First-principles data

[r2SCAN] TlLuO2 (R-3m): atomic volume = 16.1 Å3/atom
[r2SCAN] ScHfAu6 (C2/m): plasma energy = 4.87 eV, r.m.s. Fermi speed = 6.45 ×10⁵ m/s, ρλ = 14.2 ×10⁻¹⁶ Ω m², smallest principal plasma frequency = 4.06 eV, ωp,max = 5.54 eV, resistivity scaling figure of merit ρλ for the best axis = 11.4 ×10⁻¹⁶ Ω m²
[r2SCAN] Tl2BaRuF8 (P2/m): electron effective mass along [100] = 6.8 mₑ
[r2SCAN+rVV10] CdMg3Se2Te2 (R3m): average electron effective mass = 0.18 mₑ
[vdW-DF-C09] BaAg2SiS3Se (Cmc21): hole eff. mass (directional harmonic avg.) = 0.490 mₑ
[r2SCAN] ScMgNi2 (P4/mmm): theoretical band gap = 0.00 eV
[revPBE+D3] wurtzite cadmium selenide (remark: without LO-TO splitting): highest Γ-point phonon frequency = 189 1/cm
[r2SCAN] La4SiO8 (Pnma): mean Bader charge on lanthanum atoms = 2.14 e, mean Bader charge on silicon atoms = 3.28 e, mean Bader charge on oxygen atoms = -1.48 e
[r2SCAN] Sr2NpO5(OH) (P1): ⟨V_Bader⟩(Sr) = 17.4 Å^3, ⟨V_Bader⟩(Np) = 13.6 Å^3, ⟨V_Bader⟩(O) = 16.2 Å^3, ⟨V_Bader⟩(H) = 1.9 Å^3
[r2SCAN] CsRa2Nb3O10 (P4/mmm): ⟨V_Bader⟩(Cs) = 34.9 Å^3, ⟨V_Bader⟩(Ra) = 23.6 Å^3, ⟨V_Bader⟩(Nb) = 9.7 Å^3, ⟨V_Bader⟩(O) = 14.6 Å^3
[r2SCAN] Ca2Tl2N (P-3m1): bare conduction-electron plasma energy Ep = 3.48 eV, minimum Drude plasma frequency over polarization directions = 0.32 eV, lowest plasmon energy ħω_pl = 10.69 eV, solar absorptance αs (opaque) = 42 %, energy width ΔE of the hyperbolic window = 0.38 eV
[r2SCAN] Ag2AuZnGa (P21/m): color coordinate L* = 87, CIE a* = 0.00, colour coordinate b* = -1, metric chroma C*ab = 1
[r2SCAN] Hf4CO (P21/c): reflectance at 450 nm = 40 %, reflectance at 550 nm = 42 %, reflectance at 633 nm = 47 %, reflectance at 650 nm = 48 %
[HSE06] NaTlZn2F6 (P4/mmm): theoretical Eg^dir = 5.56 eV, bandgap calculated with spin–orbit coupling (SOC) = 5.15 eV, theoretical smallest direct gap including spin–orbit coupling (SOC) = 5.33 eV
[r2SCAN] SrInGaO4 (P2/c): atomic volume = 14.2 Å3/atom
[HSE06] Ga3AlP4 (I-42m), P on Al's site: charge-state transition level (+/2+) referenced to the VBM = 1.21 eV, charge-state transition level (+/2+) under the CBM = 1.07 eV, charge-state transition level (0/+) referenced to the VBM = 1.37 eV, charge-state transition level (0/+) under the CBM = 0.92 eV, charge-state transition level (-/0) referenced to the VBM = 2.16 eV, charge-state transition level (-/0) under the CBM = 0.13 eV